First-principles data

| compound | space group | theory | result |
|---|---|---|---|
| praseodymium hexaboride (PrB₆) | #221 | DFT (r2SCAN) | unit cell volume (Z = 1) 71.05 Å³ |
| GeSiO₄ | #44 | DFT (PBE) | cell volume V 461.4 Å³; number of atoms in the cell 24 |
| Hf₃ZrO | #221 | BEEF-vdW | unit cell volume (Z = 1) 92.52 Å³ |
| Na2Sn3Br8 | C2/m | r2SCAN+rVV10 | unit-cell volume (26 atoms) 845.5 Å³; volume per atom 32.52 Å³ |
| LuBiO₂ | #166 | MACE-MPA-0 (machine-learned potential) | unit cell volume (hexagonal axes, 12 atoms) 211.0 Å³; volume per atom 17.58 Å³ |
| Cu₃AgGe₂S₆ | #1 | DFT (PBEsol) | conventional cell volume 225.9 Å³; number of atoms in the cell 12 |
| Zr13Ti2 | P-1 | DFT (r2SCAN) | unit-cell volume 336.0 Å³; number of atoms in the cell 15 |
| KCoVO₄·H₂O | #31 | r2SCAN+U | volume of the unit cell 233.8 Å³; number of atoms in the cell 20; volume per atom 11.69 Å³ |